Simulation summary

Within r²SCAN, La2YRhO6 (lanthanum yttrium rhodium oxide) (space group P2_1/c) is found to have a strongest infrared line of 491 cm-1, a strongest infrared line's intensity of 1270 km/mol, a total infrared intensity of 8907 km/mol and a highest polar longitudinal frequency of 635 cm-1.
Within r2SCAN+U and HSE06, Ca2TiTaO6 (space group P21/m) is found to have a strongest infrared line of 226 cm-1, a strongest infrared line's intensity of 1660 km/mol, a total infrared intensity of 12192 km/mol and a highest polar longitudinal frequency of 785 cm-1.
SSeSi (space group Ima2) was studied in r2SCAN+rVV10 and r2SCAN, where its strongest infrared line equals 447 cm-1, its strongest infrared line's intensity equals 668 km/mol, its total infrared intensity equals 1045 km/mol and its highest polar longitudinal frequency equals 589 cm-1.
Within r2SCAN+U and HSE06, GaAl2VO6 (gallium aluminum vanadium oxide) (space group R3) is found to have a strongest infrared line of 523 cm-1, a strongest infrared line's intensity of 2217 km/mol, a total infrared intensity of 8720 km/mol and a highest polar longitudinal frequency of 815 cm-1.
Sr2ZnHfS5 (strontium zinc hafnium sulfide) (space group Cmc2_1) was studied in r²SCAN, where its strongest infrared line equals 146 cm-1, its strongest infrared line's intensity equals 1037 km/mol, its total infrared intensity equals 3899 km/mol and its highest polar longitudinal frequency equals 362 cm-1.
Within r²SCAN, Na4SnS4 (space group P-421c) is found to have a strongest infrared line of 218 cm-1, a strongest infrared line's intensity of 505 km/mol, a total infrared intensity of 2069 km/mol and a highest polar longitudinal frequency of 369 cm-1.
BaAl2(P2O7)2 (space group P-1) was studied in r²SCAN, where its strongest infrared line equals 1094 cm-1, its strongest infrared line's intensity equals 2221 km/mol, its total infrared intensity equals 15406 km/mol and its highest polar longitudinal frequency equals 1314 cm-1.
MgTi2O5 (magnesium titanium oxide) (space group Cmc2_1) was studied in r²SCAN, where its strongest infrared line equals 430 cm-1, its strongest infrared line's intensity equals 3231 km/mol, its total infrared intensity equals 12748 km/mol and its highest polar longitudinal frequency equals 888 cm-1.
Within r2SCAN+rVV10 and r2SCAN, Cu2Al2Te3S (space group C2) is found to have a strongest infrared line of 392 cm-1, a strongest infrared line's intensity of 676 km/mol, a total infrared intensity of 2042 km/mol and a highest polar longitudinal frequency of 420 cm-1.
Within r²SCAN, rock-salt FLi is found to have a strongest infrared line of 319 cm-1, a strongest infrared line's intensity of 626 km/mol, a total infrared intensity of 626 km/mol and a highest polar longitudinal frequency of 659 cm-1. Experimentally, FLi (Fm-3m) has a zone-centre LO phonon of 665 cm⁻¹ (infrared optical spectra).